When La₇Cu₁₆ScO₃₂ (lanthanum copper scandium oxide) in No. 5 is calculated with HSE06 (remark: the magnetic order is undecided), the magnetic moment is 0.00 μB per atom.
When N replacing O in BaCa(CO₃)₂ in No. 11 (Wyckoff position 4f (0.35, 0.54, 0.11)) is calculated with r²SCAN with HSE06 band edges, the ZPL energy for electron capture by the 0 charge state is 4.02 eV, the lattice reorganization energy λ (e⁻ capture, initial q = 0) is 1.35 eV, the average phonon energy for electron capture in charge state 0 is 90 meV, the lower-bound estimate of the Huang–Rhys parameter S for electron trapping in charge state 0 is 15.0, the classical electron capture barrier for charge state 0 is 1.31 eV and the peak emission energy Eem for electron capture at charge 0 (if radiative) is 2.66 eV.